First-principles data

Within r2SCAN, for its lowest face, chalcopyrite-type zinc silicon phosphide is found to have a surface energy γ of 0.97 J m-2 and a surface ionisation energy (IE) for this crystal face of 5.79 eV.
monoclinic C2 Ce1 N2 Zr3 [P2_1/m] was studied in r2SCAN, for its lowest face, where its surface energy γ equals 0.89 J m-2 and its work function equals 1.78 eV.